Simulation summary

a-Ta-Hf-Si-O (cation ratio Ta:Hf:Si = 48:40:12) / r²SCAN+rVV10 (remark: a learned potential made the glass) / dens.: 7.478 g/cm3 / elastic modulus (E): 100.713 GPa / mean cation coordination number: 5.732 / mean nearest-neighbour bond distance: 1.995 Å / ΔEf: -3.263 eV/atom
BaCaMg4As4 (#67) / PET-MAD-S 1.6 (machine-learned potential) / lowest zone-center optical phonon frequency (negative if imaginary): -55.28 cm^-1
C6H12CaO12Zn (#15) / r²SCAN+rVV10 / valence-band density-of-states effective mass: 13 m_0 / effective valence band density of states (300 K): 1.2e+21 cm^-3 / energy separation ΔE to the next valence band: 0.00 eV
ZrGeTe4 (#36) / r²SCAN+rVV10 / mean force-constant self-term for Zr: 167 N/m / mean force-constant self-term for Ge: 123 N/m / mean force-constant self-term for Te: 101 N/m
(10-14)-oriented HfTi2MnCo8 surface (#160) / r²SCAN / surface energy σ: 2.6 J m-2
Sr2FeSbO6 (Fm-3m) / r²SCAN / avg. spin mag. moment per Fe (own + induced): 4.91 μ_B
BeGeN2 (#33), Ge on the Be site (Ge_Be), in equilibrium with the competing phases the host would decompose into / r²SCAN with HSE06 band edges (remark: further charges may be stable) / formation energy E_f of the defect with charge +2 for a Fermi level at the top of the valence band: -2.10 eV / formation energy E_f of the defect with charge +1 for a Fermi level at the top of the valence band: 1.75 eV / formation energy E_f of the defect with charge 0 for a Fermi level at the top of the valence band: 5.47 eV
Sr2Rh5B2 (R-3m) / r²SCAN / shear modulus G: 56.6 GPa / elastic modulus (E): 149 GPa / Poisson ratio (ν): 0.32 / crystallographic density Dx: 8.38 g/cm3 / B: 136 GPa / Ranganathan–Ostoja-Starzewski anisotropy index: 0.57
Au8In2Ge (#71) / r²SCAN / electron occupation of the 4s subshell per germanium atom: 1.8 / barycentre of the filled part of the Ge 4s band referenced to the Fermi energy: -8.07 eV / electron occupation of the 4p subshell per germanium atom: 2.9 / barycentre of the filled part of the Ge 4p band referenced to the Fermi energy: -3.93 eV
Sc2TeSe2 (#71), Sc interstitial (Sc_i) / r²SCAN+rVV10 with HSE06 band edges (remark: further charges may be stable) / triple donor level (3+/2+) above Ev: 1.08 eV / triple donor level (3+/2+) below Ec: 0.25 eV / double donor level (2+/1+) above Ev: 1.27 eV / double donor level (2+/1+) below Ec: 0.07 eV
YSc3Ga2 (#71) / r²SCAN / worst-axis resistivity scaling figure of merit ρ0 × λ: 166 ×10⁻¹⁶ Ω m² / degree of spin polarization of the current: 30 %
SrP (P-62m) / r²SCAN and r²SCAN+rVV10 / optical dielectric constant: 6.67 / ionic dielectric constant: 4.49 / refractive index (RI): 2.58 / birefringence δ: 0.486 / below-gap reflectance: 0.195 / clamped-ion polarisability: 8.79 Å³ per formula unit
Cu3TeS2 (#44) / r²SCAN / crystallographic density Dx: 5.44 g/cm3 / ΔE vs. competing phases: 19 meV per atom / atomization energy per atom: 3.52 eV/atom / DOS(EF): 0.82 per eV per atom
amorphous W-doped Ta2O5 (5 cation % W) / r²SCAN with HSE06's shift (remark: a learned potential made the glass) / calculated Tauc bandgap Eg: 4.460 eV / n at 633 nm: 2.129
ZnZr8N4 (I4/m) / r²SCAN / worst-axis resistivity scaling figure of merit ρ0 × λ: 40.5 ×10⁻¹⁶ Ω m²
MgCo5MnO12 (#1) / r²SCAN+U+rVV10 shifted to the HSE06 gap / static refractive index n(0): 2.59 / optical dielectric constant: 6.70 / n(589 nm): 2.87 / long-wavelength birefringence: 0.524 / Δn at 589 nm: 0.698 / direct-transition absorption onset at α = 1 × 10⁴ cm⁻¹: 2.55 eV
PbSb2Te4 (R-3m) / HSE06+SOC / ratio of electrical conductivity to relaxation time at 300 K without doping: 0.046 ×10¹⁸ per Ω m s / ratio of electrical conductivity to relaxation time at 600 K without doping: 0.49 ×10¹⁸ per Ω m s / ratio of electrical conductivity to relaxation time at 900 K without doping: 1.7 ×10¹⁸ per Ω m s
GaP(001) covered by Pt3Pb / r²SCAN with HSE06 band edges (remark: this method failed its lab check) / n-type Schottky barrier height: 1.49 eV / p-type Schottky barrier height: 0.74 eV
ordered PbS0.125Se0.875 (#47), neutral missing Pb atom (v_Pb) (site 2 of 4), calculated in a cell of 32 atoms / HSE06 / calculated largest spacing between adjacent energy levels near the Fermi level: 0.823 eV / calculated E_LUMO − E_HOMO: 0.000 eV
Eu3(BO3)2F3 (#15) / HSE06 / calculated Eg^dir: 2.90 eV
C2H6ClCuSe (#14) / r²SCAN+rVV10 / dE_g/dP: 89.5 meV/GPa / calculated volume deformation potential of the band gap aV: -1.34 eV / calculated volume deformation potential of the minimum direct band gap: -0.79 eV / B: 14.9 GPa
V(SeO3)2 (#14) / r²SCAN+U / bulk modulus B: 32 GPa
Nb2V3Ni (#194) / r²SCAN / elastic modulus c11: 296 GPa / elastic modulus c12: 153 GPa / elastic modulus c13: 142 GPa / elastic modulus c33: 362 GPa / elastic modulus c44: 72.7 GPa
LiCu2O2 (#62) / r²SCAN / dE_g/dP: 4.5 meV/GPa / calculated volume deformation potential of the band gap aV: -0.45 eV / calculated volume deformation potential of the minimum direct band gap: -0.53 eV / logarithmic derivative of the magnetic moment with respect to volume: 0.06 / B: 99.9 GPa